Calculations on BaAg2SiTe4 (I222) with r2SCAN+rVV10 yield a unit cell volume of 503.5 Å³ and a number of atoms in the cell of 16.

With optB88-vdW, we obtain for Sn2STe (P4/mmm) a unit cell volume (4 atoms) of 122.3 Å³.

With r2SCAN+rVV10, we obtain for L12 YPd3 a unit cell volume (4 atoms) of 68.15 Å³ and a volume per atom of 17.04 Å³.

Calculations on monoclinic NiTi2Te4 (#12) with r2SCAN yield a unit cell volume of 322.0 Å³, a number of formula units Z of 2 and a volume per atom of 23.00 Å³.

Calculations on LiCuIn4 (I422) with PBE yield a unit cell volume of 253.4 Å³, a number of atoms in the cell of 12 and a volume per atom of 21.12 Å³.

Calculations on rhombohedral Nb3Co2Mo2 (#166) with HSE06 yield a unit cell volume (hexagonal axes) of 326.6 Å³ and a number of formula units Z of 3.

Calculations on orthorhombic Sn3HgSeTe3 (#38) with SCAN yield a unit cell volume of 499.3 Å³ and a number of formula units Z of 2.

With r2SCAN, we obtain for CrB-type TaB a unit cell volume (8 atoms) of 89.84 Å³.

Calculations on CsCu2TaSe4 (Ama2) with r2SCAN+rVV10 yield a unit cell volume of 868.5 Å³ and a number of formula units Z of 4.

Calculations on Lu2Pd2Pb (P4/mbm) with r2SCAN+rVV10 yield a unit cell volume (Z = 2) of 209.4 Å³.

Calculations on tetragonal ordered Cs0.25K0.25Rb0.5MgBi (#107) with vdW-DF2 yield a unit cell volume of 930.2 Å³, a number of atoms in the cell of 24 and a volume per atom of 38.76 Å³.

Calculations on tetragonal Zr3Pt3Ge2C (#119) with HSE06 yield a unit cell volume of 331.0 Å³, a number of atoms in the cell of 18 and a volume per atom of 18.39 Å³.